DFT-PBE gives fluorite-type SrCl$_{2}$ a unit cell volume of 350.0 Å³ and a number of atoms in the cell of 12.